## CaGe$_2$Zn$_2$ [I4/mmm, no. 139], in the CaCu$_2$Zn$_2$ lattice
DFT (LDA) results
density of states within about 0.2 eV of the Fermi energy: 0.385 states/eV per atom

## La2PdSi3 [Pmm2], +3% biaxial strain in the (001) plane, other dimensions held
DFT (PBEsol) results
density of states within about 0.2 eV of the Fermi energy: 0.454 states/eV per atom
E(ε) − E(0): 23.33 meV atom⁻¹
⟨σ$_∥$⟩ (tension positive): 5.493 GPa

## ordered AlSb$_{0.5}$As$_{0.5}$ [P4/mmm, no. 123], +2.4% [110] uniaxial strain, lateral dimensions fixed
hybrid DFT (HSE06) results
density of states within about 0.2 eV of the Fermi energy: 0.389 states/eV per atom
mean carrier speed at the Fermi energy: 7.502 10⁵ m/s
longitudinal stress in uniaxial tension (+) or compression (−): 3.347 GPa

## CoVGe$_2$ [P4/nmm, no. 129], +0.5% (001) biaxial strain
hybrid DFT (HSE06) results
density of states within about 0.2 eV of the Fermi energy: 0.401 states/eV per atom
E(ε) − E(0): 0.683 meV atom⁻¹
⟨σ$_∥$⟩ (tension positive): 1.572 GPa

## PdPt$_4$La [P-6m2, no. 187]
DFT (PBEsol) results
density of states within about 0.2 eV of the Fermi energy: 0.713 states/eV per atom
modulus of rigidity (Hill average): 80.58 GPa
Hill Young's modulus E$_H$: 212.4 GPa
elastic stiffness coefficient c$_{11}$: 295.0 GPa
elastic stiffness coefficient c$_{12}$: 145.2 GPa
elastic stiffness coefficient c$_{13}$: 132.2 GPa

## HgMn$_4$SeTe$_4$ [I-4, no. 82], in the Cd$_4$HgSeTe$_4$ lattice
DFT (PBEsol) results
density of states within about 0.2 eV of the Fermi energy: 0.138 states/eV per atom
electron spin polarization in an energy window around E$_F$: -48.17 %
largest single-site spin moment (m$_{max}$): 4.442 μ_B

## NiAs-type CuSn, +1% (0001) biaxial strain
MS-B86bl results
density of states within about 0.2 eV of the Fermi energy: 0.326 states/eV per atom
mean carrier speed at the Fermi energy: 11.79 10⁵ m/s
E(ε) − E(0): 1.173 meV atom⁻¹
⟨σ$_∥$⟩ (tension positive): 1.668 GPa

## FeCo5Ga2 [I4/mmm], +2% uniaxial strain along [100]
r²SCAN-L results
density of states within about 0.2 eV of the Fermi energy: 0.684 states/eV per atom
electron spin polarization in an energy window around E$_F$: -47.15 %
largest single-site spin moment (m$_{max}$): 2.840 μ_B